When HfZrSiGe (space group Pmm2, #25) is calculated with PET-OMat-S (machine-learned potential), the conventional cell volume is 148.8 Å³ and the number of formula units Z is 2.
We ran r2SCAN meta-GGA on OsCa$_{2}$Si$_{2}$ (space group C2/m, #12) and found that its conventional cell volume is 414.4 Å³, its number of atoms in the cell is 20 and its volume per atom is 20.72 Å³.
We ran r2SCAN meta-GGA on CaSi2 (space group Fm-3m) and found that its conventional cell volume (12 atoms) is 290.5 Å³.
When In$_{7}$N$_{3}$Sb$_{4}$ (space group R3, #146) is calculated with r2SCAN meta-GGA, the conventional cell volume (hexagonal axes) is 1036 Å³ and the number of formula units Z is 3.
We ran GGA-PBEsol on Nb$_{2}$CPb (space group P6$_{3}$/mmc, #194) and found that its conventional cell volume (Z = 2) is 129.2 Å³.
We ran GGA-PBEsol on Na2AlGaP2H2 (space group Cm) and found that its conventional cell volume is 546.2 Å³ and its number of formula units Z is 4.
We ran r²SCAN+U on MnIrO3 (space group R-3) and found that its conventional cell volume (hexagonal axes, 30 atoms) is 331.8 Å³.
When Pt$_{2}$Ca$_{11}$Ge$_{17}$O$_{48}$ (space group P1, #1) is calculated with HSE06 hybrid DFT, the conventional cell volume is 911.0 Å³ and the number of formula units Z is 1.
We ran MACE-MPA-0 (machine-learned potential) on RuHfP (space group P$\bar{6}$2m, #189) and found that its conventional cell volume is 134.9 Å³ and its number of atoms in the cell is 9.
We ran DFT-LDA on Sc$_{3}$NaK$_{2}$Se$_{6}$ (space group Cm, #8) and found that its conventional cell volume is 571.3 Å³ and its number of atoms in the cell is 24.
We ran r2SCAN meta-GGA on tetragonal Cd2PbSSeTe (space group I4mm) and found that its conventional cell volume is 311.2 Å³, its number of formula units Z is 2 and its volume per atom is 25.94 Å³.
When LiB (lithium monoboride) (space group P6$_{3}$/mmc, #194) is calculated with GGA-PBEsol, the conventional cell volume (Z = 2) is 43.24 Å³ and the volume per atom is 10.81 Å³.
When Ba$_{3}$BPO$_{7}$ (space group P6$_{3}$mc, #186) is calculated with GGA-PBE, the conventional cell volume is 397.4 Å³ and the number of formula units Z is 2.
We ran SevenNet-0 (machine-learned potential) on Ir$_{2}$O$_{2}$F$_{3}$ (space group C2/c, #15) and found that its conventional cell volume is 342.3 Å³ and its number of formula units Z is 4.
We ran vdW-DF-cx on modified-fluorite ruthenia and found that its conventional cell volume is 112.8 Å³, its number of atoms in the cell is 12 and its volume per atom is 9.400 Å³.
When SbOBr (antimonyl bromide) (space group Pcca, #54) is calculated with r2SCAN meta-GGA, the conventional cell volume is 565.0 Å³, the number of atoms in the cell is 24 and the volume per atom is 23.54 Å³.